First-principles data

## orthorhombic NaIn2Br3 (space group Immm), atomic ordering with Immm symmetry
CAM-B3LYP results
computed E_gap: 4.89 eV

## Pb3O4 (space group Pbam), +1% uniaxial strain along [100], other dimensions held
r²SCAN+rVV10 results
harmonic average of the effective mass of holes over crystal directions: 0.478 mₑ
strain energy per atom: 0.375 meV/atom
uniaxial normal stress (compression negative): 0.661 GPa

## ZnSe0.622Te0.378 (space group F-43m), random alloy
r²SCAN+rVV10 results
formation energy: -0.70 eV/atom

## orthorhombic K2Zn5As4 (space group Cmcm)
r²SCAN+rVV10 results
shear modulus: 30 GPa
Young's modulus of elasticity: 75 GPa